r2SCAN run on Nb3B2As (P63/mmc) finished: σ_abs/V for a small spherical nanoparticle in water at λ = 400–700 nm = 11 μm²/μm³, σ_abs/V for a small spherical nanoparticle in water at λ = 700–1350 nm = 4.7 μm²/μm³
r2SCAN run on Ce2MgNi2 (P4/mbm, tetragonal) finished: J_s = 0.13 T, electron spin polarisation at ε_F = 34 %
r2SCAN run on MgAu2ZnGa (P3m1) finished: ρλ product along the least favorable axis = 14.6 ×10⁻¹⁶ Ω m²
PBEsol+DMFT run on C14 TaCo2 finished: largest long-lived d-shell local moment in the paramagnetic state = 0.282 Bohr magnetons, instantaneous d-shell moment (maximum over sites) = 1.488 Bohr magnetons, quasiparticle mass enhancement factor m*/m_b = 1.368
r2SCAN run on Ba2MnIr3O12 (R-3m, rhombohedral), (0001)-oriented surface, top layer Mn, then Ba and, on the other side, top layer Ba, then 3 O finished: avg. surface energy γ_s = 1.04 J m⁻², average tensile surface stress (τ_11 + τ_22)/2 = -1.8 N/m
r2SCAN run on NaYPt2 (Fm-3m, cubic) finished: atomic volume = 19 Å³/atom
r2SCAN run on La2NiRh3Sn4 (P-4m2) finished: magnitude of the Ni quadrupole coupling constant = 4.46 MHz, highest pure quadrupole resonance frequency of nickel = 2.23 MHz
r2SCAN run on inverse spinel MgGa2O4 (Imma, orthorhombic), at 300 K finished: median mean free path of heat-carrying phonons = 200 nm, median group velocity of heat-carrying phonons = 4.4 km s⁻¹, κ-weighted median phonon relaxation time = 39 ps
r2SCAN run on YPd4Au2 (I4/mmm) finished: V_zz at the Y nucleus = 2.14 ×10²¹ V/m², Y-site field-gradient asymmetry parameter = 0.00, V_zz at the Pd nucleus = 9.67 ×10²¹ V/m², magnitude of the Pd quadrupole coupling constant = 154 MHz, highest pure quadrupole resonance frequency of palladium = 45.9 MHz
r2SCAN run on ZnAgCl3 (P-31m) finished: electron effective mass = 0.35 m₀
r2SCAN run on Ba2PtSn6 (P-3m1, trigonal) finished: B_0 = 33 GPa
r²SCAN+rVV10 run on orthorhombic Rh2S3(001)/cubic Y3Al5O12(110) interface finished: minimum interfacial distance = 1.58 Å
vdW-DF3-opt2 run on In2NP (P3m1, trigonal), P3m1 order with 38% unlike pairs (remark: doubtful: it includes the strain energy of another functional's geometry) finished: total energy minus that of the P3m1 configuration in which 25% of pairs are unlike = 8.010 meV per atom
PET-OMat-S (machine-learned potential) run on Sc2GaSi2 (P4/mbm, tetragonal) finished: atomic volume = 18 Å³/atom
r²SCAN+rVV10 with HSE06 band edges run on cubic BeS(110) on top of α-CdP2(010) finished: valence band offset ΔE_v (positive if lower in CdP2) = -2.23 eV, conduction band offset ΔE_c (positive if lower in CdP2) = -0.271 eV
r2SCAN run on Cd6STe5 (C222, orthorhombic) finished: softest optical mode frequency at q = 0 (negative if unstable) = 33.74 cm-1, lattice thermal conductivity (κ_xx + κ_yy + κ_zz)/3 at 300 K = 3.879 W/m-K, orientation-averaged phonon thermal conductivity at 300 K for isotopically pure material = 3.921 W/m-K
r2SCAN run on Nb3Mo13 (R-3m), (02-21) surface finished: surface energy per unit area = 3.2 J m⁻²
HSE06 run on AlN, interstitial Fe (Fe_i) diffusion, +2 charge state (remark: At the highest saddle the closed shell isn't the lowest electronic state; If the spin changes on the way, to 4 unpaired electrons, the barrier in r2SCAN could be as low as 1.30 eV; In HSE06 the form with 4 unpaired electrons is 0.10 eV lower, and its own barrier is 1.11 eV; If the spin changes on the way, to 2 unpaired electrons, the barrier in r2SCAN in the smaller cell could be as low as 1.97 eV) finished: migration energy in the (0 0 1) plane = 3.36 eV
r2SCAN run on Sc3Ir2In4 (P-6, hexagonal) finished: single-crystal elastic constant C11 = 178 GPa, single-crystal elastic constant C12 = 78.1 GPa, single-crystal elastic constant C13 = 74.3 GPa, single-crystal elastic constant C33 = 108 GPa, single-crystal elastic constant C44 = 65.1 GPa
r2SCAN run on AgAlTe3 (Pnma, orthorhombic) finished: shear modulus G = 14 GPa, Young's modulus = 36 GPa
r²SCAN+U run on Na2PuBr5 (Cmcm) finished: shortest Pu–Br bond length = 2.80 Å, shortest Na–Br bond length = 2.90 Å
r2SCAN run on CoPd6Cu (C2/m, monoclinic) finished: shortest Co–Pd bond length = 2.70 Å, shortest Pd–Pd distance = 2.70 Å, shortest Pd–Cu bond length = 2.71 Å
r2SCAN run on DyZr3N2 (I4/mmm, tetragonal) finished: atomic volume = 17 Å³/atom
r2SCAN run on La2Si2O7 (C2/m, monoclinic), (1 1 0)-oriented surface, top layer 2 O, then La, from the bulk band edges finished: valence band maximum below the vacuum level = 6.0 eV
r²SCAN+U+rVV10 run on MnFe2I6Br2 (P-3) finished: m_e* in the ab plane = 8.7 m₀
r2SCAN run on AcSb (Fm-3m) finished: theoretical density = 7.35 g cm⁻³, cohesive energy per atom = 4.55 eV per atom
r²SCAN+rVV10 run on CsAg2P2Se6 (P-1, triclinic) finished: 5p orbital population per Cs atom (occupied states) = 6.0, barycentre of the filled part of the Cs 5p band referenced to the Fermi energy = -8.16 eV, 4d orbital population per Ag atom (occupied states) = 9.8, barycentre of the filled part of the Ag 4d band referenced to the Fermi energy = -3.81 eV, 3p orbital population per P atom (occupied states) = 3.0, 4p orbital population per Se atom (occupied states) = 4.5
PBEsol run on InAl4BAs6 (P3m1, trigonal) finished: elastic stiffness coefficient c44 = 33.90 GPa, Hill-averaged Poisson ratio = 0.282, Vickers hardness (empirical model) = 5.606 GPa, aggregate compressional wave velocity V_P = 5.363 km s⁻¹, isotropic aggregate V_S = 2.956 km s⁻¹, Debye temperature Θ_D from the average sound velocity = 348.7 K
r2SCAN run on CaScF5 (C2/c, monoclinic) finished: single-crystal elastic constant C44 = 30.5 GPa, single-crystal elastic constant C55 = 59.0 GPa, single-crystal elastic constant C66 = 14.9 GPa, single-crystal elastic constant C15 = 59.3 GPa, single-crystal elastic constant C25 = -18.7 GPa, single-crystal elastic constant C35 = -21.4 GPa
r²SCAN+U run on PuBrF (P4/nmm, tetragonal) finished: maximum sphere-projected spin moment = 5.27 Bohr magnetons
r²SCAN+rVV10 run on BaFeRhP2 (I-4m2), +0.5% uniaxial strain along [001] finished: density of states within about 0.2 eV of the Fermi energy = 0.371 states/eV per atom, strain-induced change in total energy = 0.170 meV per atom, longitudinal stress in uniaxial tension (+) or compression (−) = 0.550 GPa
r²SCAN+rVV10 run on C5H5BrClN (Pca21) finished: electron density-of-states effective mass = 4.8 m₀, CB effective density of states at 300 K = 2.6e+20 cm⁻³, spacing of the two lowest CBs = 0.00 eV, effective mass of holes = 6.9 m₀, m_h* (DOS) = 9.3 m₀, valence band effective density of states N_v at 300 K = 7.2e+20 cm⁻³